Task: estimate the DFT-PBE result for L12 MnZn3 (space group Pm-3m) (remark: not the ground state).
Answer: unit-cell volume (4 atoms) 55.08 Å³

Q: What does rev-vdW-DF2 give for ZrTe5 (space group No. 63)?
A: The unit-cell volume is 805.0 Å³ and the number of atoms in the cell is 24.

Q: What does DFT-PBEsol give for NiAs-type ScTe?
A: The unit-cell volume (4 atoms) is 98.13 Å³.

Task: estimate the r²SCAN+rVV10 result for CaBr2·H2O (space group No. 44).
Answer: unit-cell volume 207.1 Å³, number of atoms in the cell 12 and volume per atom 17.26 Å³

Q: What does DFT (r2SCAN) give for half-Heusler MgAuSn?
A: The unit-cell volume (Z = 4) is 267.0 Å³.

Q: What does DFT (r2SCAN) give for SrCu3O3 (space group P6122)?
A: The unit-cell volume is 611.5 Å³ and the number of atoms in the cell is 42.

Task: estimate the hybrid DFT (HSE06) result for TiNb5W2Al4 (space group No. 107).
Answer: unit-cell volume (24 atoms) 396.1 Å³

Q: What does r²SCAN+D3(BJ) give for Hf2S4Br3Cl (space group No. 1)?
A: The unit-cell volume is 254.3 Å³, the number of formula units Z is 1 and the volume per atom is 25.43 Å³.